At the DFT-r2SCAN level, Bi2Te2O7 (C2/m, no. 12) shows an effective mass of electrons at an angle of 31° to the normal of the ab plane of 0.50 m₀, an electron mass 31° off the a-axis of 0.87 m₀ and an electron effective mass along [010] of 1.2 m₀.
According to r2SCAN+rVV10, NaBi2PaS6 (R3) has a mn* parallel to the (001) plane of 16 m₀ and a me*[001] of 12 m₀.
At the DFT-r2SCAN level, Rb2BaZn2O4 (C2/m, no. 12) shows an electron effective mass at 19° from [101] of 0.31 m₀, an electron effective mass along [010] of 0.47 m₀ and an electron effective mass at 2° from [10−1] of 0.49 m₀.
At the r2SCAN+rVV10 level, Sr3Te2Se (Immm) shows an electron effective mass along [010] of 0.34 m₀, an effective mass of electrons along the crystallographic a axis of 0.39 m₀ and a me*[001] of 0.41 m₀.
At the DFT-r2SCAN level, Cm2(CN2)3 (C2/m, no. 12) shows an effective mass of electrons at an angle of 2° to the normal of the ab plane of 0.46 m₀, an electron effective mass along [010] of 2.5 m₀ and an electron mass 2° off the a-axis of 4.5 m₀.
At the r2SCAN+rVV10 level, FrLiSe (P4/nmm, no. 129) shows a mn* parallel to the (001) plane of 0.25 m₀ and a me*[001] of 0.24 m₀.
According to DFT-r2SCAN, YSc3O6 (P2_1/m, no. 11) has an electron effective mass along [010] of 0.71 m₀, an effective mass of electrons at an angle of 33° to the normal of the ab plane of 1.2 m₀ and an electron mass 33° off the a-axis of 1.8 m₀.
At the r2SCAN+U+rVV10 level, Bi3Mn4O12(NO3) (P312, no. 149) shows a mn* parallel to the (001) plane of 4.7 m₀.
According to DFT-r2SCAN, LiPaCS (R-3m, no. 166) has a mn* parallel to the (001) plane of 2.2 m₀ and a me*[001] of 1.2 m₀.
At the r2SCAN+rVV10 level, K3CuCl5 (Ibam, no. 72) shows an effective mass of electrons along the crystallographic a axis of 23 m₀ and a me*[001] of 24 m₀.
According to r2SCAN+rVV10, C18H12F3NO3 (P-1, no. 2) has an electron effective mass at 10° from the b axis of 33 m₀ and an electron effective mass at 24° from [10−1] of 39 m₀.
At the DFT-r2SCAN level, SrRhRuO6 (P312, no. 149) shows a mn* parallel to the (001) plane of 0.85 m₀.